B2 NdZn(100) deposited on orthorhombic IrSi(011)
functional: r2SCAN+rVV10
ideal work of separation (W_sep): 3.43 J/m²
shortest interatomic distance across the interface: 2.86 angstrom
ΔΦ (film relative to the substrate): -1.79 eV